At the rVV10 level, rhombohedral In2ZrN2 (R-3m, rhombohedral) shows a m_e* of 2.04 m₀.

At the r²SCAN level, tetragonal tantalum digermanide (I4/mmm, tetragonal) shows an average imaginary part of the interband relative permittivity (800–2500 nm) of 21.

According to r2SCAN + spin-orbit coupling, holes in the valence band of rhombohedral BiZnO3 (R3, rhombohedral) (remark: The undoped crystal's own electrons and holes change the coefficient by 10 μV/K or more up to 10¹⁸ per cm³ at 600 K and up to 10¹⁹ at 900 K, and the second set's often at heavier doping and lower temperature too. Those values, of which some even have their sign reversed, hang on the gap, and on giving electrons and holes the same relaxation time. r2SCAN usually makes a gap too narrow. HSE06 gives these bands a gap of 1.46 eV) has a peak relaxation-time-normalized power factor at room temperature of 18 ×10¹⁰ W/(m K² s), a peak relaxation-time-normalized power factor at 600 K of 29 ×10¹⁰ W/(m K² s) and a peak relaxation-time-normalized power factor at 900 K of 32 ×10¹⁰ W/(m K² s).

According to r2SCAN+U, Y5V2O12 (P-1) has a shear modulus G of 78 GPa and a Young modulus of 200 GPa.

At the r²SCAN level, tetragonal ReRh2Pt2 (I4/mmm, tetragonal) shows an atomic volume of 15 A^3/atom.

According to optB88-vdW, hexagonal Mg3Y3RhCuZn (P-62c, hexagonal) (sheared by +3.38% between the [1-100] and [11-20] axes) has a density of states within about 0.4 eV of the Fermi energy of 0.725 states/eV per atom.

At the r2SCAN+rVV10 level, chalcopyrite cadmium tin diarsenide (at T = 300 K) shows a median mean free path (MFP) of heat-conducting phonons of 230 nm, a thermal-conductivity-weighted median phonon group velocity of 2.1 km/s and a median phonon scattering time for heat-carrying modes of 98 ps.

At the HSE level, Sr2HoMoO6 (P21/c) (remark: 4f moments left out) shows a magnitude of the largest Mo magnetic moment within atomic spheres of 0.52 μB.

According to PBEsol+D3(BJ)-ATM, UMo6S8 (R-3) (+3% biaxial strain in the (10-10) plane) has a density of states within about 0.4 eV of the Fermi energy of 0.567 states/eV per atom and an electron spin polarization in an energy window around E_F of 69.46 %.

At the GGA-PBEsol level, tetragonal Zr4AgGa (I422, tetragonal) shows a density of states within about 0.2 eV of the Fermi energy of 1.089 states/eV per atom, a G_Hill of 32.71 GPa, a polycrystalline Young's modulus (Hill) of 89.70 GPa, a second-order elastic constant C11 of 159.9 GPa, a second-order elastic constant C12 of 86.55 GPa and a second-order elastic constant C13 of 98.41 GPa.

According to HSE06+D3(BJ), Ta substituting for Zr (next to 6 Te) in Zr3Se2Te4 (P-3m1) (1 in 12) has a substitution energy of 2.0 eV.

At the r²SCAN level, SnO2-In2O3-Ga2O3-ZrO2 glass (19.6 mol% In2O3, 15.5 mol% Ga2O3 and 9.5 mol% ZrO2, balance SnO2) (remark: a learned potential made the glass) shows a low-frequency dielectric constant of 14.968.

At the r²SCAN level, hexagonal PdCu2Au3In3 (P-62m, hexagonal) shows an atomic volume of 17 A^3/atom.

According to r²SCAN, Zr3PN6 (Cmc21) has a CIE L* of 52, an a* value of 1, a CIE 1976 b* coordinate of -3 and a metric chroma C*_ab of 4.

According to HISS, cubic Mg4TeSe3 (Pm-3m, cubic) (biaxially strained by -1% in the (111) plane) has an atomic volume of 22 A^3/atom.

According to r2SCAN+U, rhombohedral manganese hexafluorozirconate (R-3, rhombohedral) (at T = 300 K) has an a-axis lattice thermal conductivity of a single 100 nm grain of 1.4 W/m-K, a κ_L along b in a single 100 nm grain of 1.4 W/m-K and a lattice contribution to the thermal conductivity along c within one grain of size 100 nm of 1.6 W/m-K.

According to r²SCAN, monoclinic Cs2CaZn2Se3S (Cm, monoclinic) (at the lattice parameters of Cs2SrZn2Se3S) has a frequency of the lowest Γ-point optical mode (negative values denote imaginary frequencies) of 41.96 1/cm.

According to r²SCAN, Zr4Al11Ge (Pmmm) has a small-sphere absorption in water over the 400–700 nm range of 11 μm²/μm³ and a small-sphere absorption in water over the 700–1350 nm range of 4.4 μm²/μm³.

According to GGA-PBEsol, tetragonal CaScSb (I4/mmm, tetragonal) has a calculated E_gap of 0.0 eV.

At the r2SCAN+D3(BJ) level, rhombohedral MgAcGeBr (R-3m, rhombohedral) (pressure: 1.5 GPa) (remark: without LO-TO splitting) shows an ω_max(Γ) of 288 1/cm.

According to r2SCAN+U, tetragonal CrRhTiO6 (P42nm, tetragonal) has a net magnetization of 0.1 μB/atom.

At the r2SCAN+rVV10 with HSE06 band edges level, In substituting for Sn (InSn) in monoclinic Zr3Sn2Se8 (C2/m, monoclinic) (at the allowed chemical potentials that minimize its formation energy) (remark: further charges may be stable) shows a formation energy with the Fermi level at midgap of 0.41 eV.

At the GW (G0W0@r2SCAN) level, cubic TaRuAs (F-43m, cubic) (biaxially strained by -1.5% in the (111) plane) shows a calculated E_gap of 0.8 eV.

According to r²SCAN, rhombohedral Sn4GeSe5 (R-3m, rhombohedral) (remark: without LO-TO splitting) has an ω_max(Γ) of 165 1/cm.

At the r2SCAN+rVV10 shifted to the HSE06 gap level, SrGe2Br6 (P21/c) shows an E_onset (direct absorption, α = 1/μm) of 3.90 eV, a calculated E_onset − E_g of 0.27 eV, an E_onset (direct absorption, α = 10/μm) of 4.01 eV, a linear absorption coefficient (direct transitions, 589 nm) of 0.00 per μm and a maximum theoretical PV efficiency for a 0.5-micrometer-thick absorber (direct absorption only) of 0.1 %.

According to r²SCAN, Zr2CoCuGe2 (P3m1) has a ρλ figure of merit along the worst transport axis of 247 ×10⁻¹⁶ Ω m².

At the HSE level, MgCd4Te5 (I-4) shows a calculated minimum direct band gap of 1.855 eV and a directional harmonic mean hole mass ⟨1/m_h*⟩⁻¹ of 0.268 m₀.

According to derived from Eliashberg theory (on r2SCAN's linear response, with PBEsol's spin-orbit correction), cubic Nb12Sn3Bi (Fm-3, cubic) (spin-orbit: if heavy) has a thermodynamic critical field H_c at 0 K of 603 mT.

According to HSE, monoclinic lithium aluminium amide (P21/c, monoclinic) has a calculated minimum direct band gap of 5.01 eV and a calculated band gap in the presence of spin-orbit coupling of 5.01 eV.

According to r²SCAN, tetragonal MnFe2CoPt4 (P4/mmm, tetragonal) (remark: the magnetic order is undecided) has a net magnetization of 0.7 μB/atom.

At the r2SCAN+rVV10 with HSE06 band edges level, NiBr2 (0001) (R-3m) on top of Rb2S3 (110) (Cmc21) shows a valence band offset ΔE_v (positive if lower in the substrate) of -1.71 eV and a conduction band offset ΔE_c (positive if lower in the substrate) of -0.825 eV.

At the r2SCAN + spin-orbit coupling level, Ag3SbS4 (Pmn21) (remark: The undoped crystal's own electrons and holes change the coefficient by 10 μV/K or more up to 10¹⁸ per cm³ at 600 K and up to 10¹⁹ at 900 K, and the second set's often at heavier doping and lower temperature too. Those values, of which some even have their sign reversed, hang on the gap, and on giving electrons and holes the same relaxation time. r2SCAN usually makes a gap too narrow. HSE06 gives these bands a gap of 1.20 eV) shows an intrinsic conductivity normalised by the relaxation time τ at room temperature of 7.2e-05 ×10¹⁸ per Ω m s, an intrinsic conductivity normalised by the relaxation time τ at 600 K of 0.031 ×10¹⁸ per Ω m s and an intrinsic conductivity normalised by the relaxation time τ at 900 K of 0.29 ×10¹⁸ per Ω m s.